compound & space group & method & unit cell volume [Å³] & number of formula units Z \\
\hline
BaSr$_{4}$Pd$_{2}$ & Ima2 & r²SCAN & 1156 & 4 \\